Simulation summary

CsUAgS3 (Cmcm, No. 63) | PBEsol | density of states within about 0.4 eV of the Fermi level 0.977 states/eV per atom | spin polarisation near the Fermi level 98.40 % | largest spin moment on one atom 1.828 μB
La2Pt2GeAs (P-6m2, No. 187) | r2SCAN | electrons per atom (filled shells, Ge 4s) 1.4 | band centre from the Fermi level (filled shells, Ge 4s) -8.66 eV | electrons per atom (filled shells, Ge 4p) 3.0 | band centre from the Fermi level (filled shells, Ge 4p) -2.53 eV | electrons per atom (filled shells, As 4s) 1.5 | band centre from the Fermi level (filled shells, As 4s) -11.42 eV
Rh2GeSi (P2_1/m, No. 11) | r2SCAN | nearest neighbours (Rh–Si) 2.41 Å | nearest neighbours (Rh–Ge) 2.48 Å
Li2BaPt (Pmmn, No. 59) | r2SCAN | net moment 0.0 μB per atom
SrMnO3(110) with a CsBr(110) overlayer | r2SCAN+rVV10 | work of separation 0.138 J/m² | shortest distance across 2.91 Å | interface dipole -1.41 eV
Cr5As (C2/m, No. 12) | r2SCAN | field gradient Vzz (As) -8.72 ×10²¹ V/m² | field gradient's asymmetry (As) 0.41 | quadrupole coupling size (As) 65.6 MHz | highest NQR line (As) 33.7 MHz
ScGeSbO6 (P4_2nm, No. 102), missing Sb atom | r2SCAN with HSE06 band edges | transition level above valence band (0/-1) 1.48 eV | transition level below conduction band (0/-1) 2.31 eV | transition level above valence band (-1/-2) 2.11 eV | transition level below conduction band (-1/-2) 1.68 eV
NaSe (Cmce, No. 64) | r2SCAN (remark: doubtful: it relaxed to a cell whose proportions differ from the given one's by over 8%) | lowest optical phonon at the zone centre (negative if imaginary) 42.93 cm⁻¹ | mean electronic relative permittivity 4.896 | long-wavelength refractive index (mean over directions) 2.213
TlI3 (R-3m, No. 166) | r2SCAN+rVV10 | hole mass (in the ab plane) 2.2 m_e | hole mass (along c) 0.28 m_e
ZnFe2O4(110) with a Th(110) overlayer | r2SCAN+rVV10 (remark: this method failed a lab check: work of separation) | work of separation 4.19 J/m²
non-crystalline Sb0.22Se0.78 | r2SCAN+rVV10 (remark: a learned potential made the glass) | density 4.804 g/cm³ | mean coordination 2.32 | formation energy -0.0469 eV/atom
CsRb2UF8 (I-4m2) | HSE06 | calculated band gap 3.4 eV
SiN2 (Pa-3, No. 205), ε = +1.5% along [110], all other strain components zero | HSE06+BSE | refractive index at 589 nm with excitons 2.358
TlFe2S2 (Cmcm, No. 63), (1 5 0)-oriented surface, outermost layer S, subsurface TlFe2 | r2SCAN | surface energy 0.5 J/m²
Sr7Sn23Sb2O32 (P1, No. 1) | HSE06 | net moment 0.0 μB per atom
SrAg2GeO4 (I222, No. 23) | vdW-DF-cx | density of states within about 0.2 eV of the Fermi level 0.038 states/eV per atom
Sc2Mn3Ni (R-3m, No. 166), (11-23)-oriented surface | r2SCAN | surface energy 1.6 J/m²
CaGaGe (Pnma, No. 62) | r2SCAN | unscreened plasma energy of free electrons 3.66 eV | least unscreened plasma energy over polarisations 2.41 eV | lowest plasmon 13.80 eV | sunlight absorbed by an opaque piece 46 % | daylight through a 10 nm film 22 % | width of hyperbolic range 0.00 eV
Pt2Al3 (P-3m1, No. 164), sheared by +2.25% between the [0001] and [1-100] axes | HSE06 | density of states within about 0.2 eV of the Fermi level 0.148 states/eV per atom
BaPtZnIn2 (P4/nmm, No. 129) | r2SCAN | density 8.32 g/cm³
AgPdF3 (P2_1/m, No. 11) | r2SCAN | electron density of states mass 2.2 m_e | effective density of conduction states at 300 K 8e+19 per cm³ | distance to the next conduction band 0.93 eV | hole mass 2.1 m_e | hole density of states mass 5.8 m_e | effective density of valence states at 300 K 3.5e+20 per cm³
RaMgPH (P3m1, No. 156) | PBEsol | energy of formation -0.7 eV per atom
Sr3Mo2Se7 (I4/mmm, No. 139) | TPSS | density of states within about 0.4 eV of the Fermi level 0.586 states/eV per atom | spin polarisation near the Fermi level 52.33 % | largest spin moment on one atom 1.317 μB
Heusler Pd2ZrAl (Fm-3m, No. 225) | r2SCAN, from the Fermi surface | mean plasma frequency 4.69 eV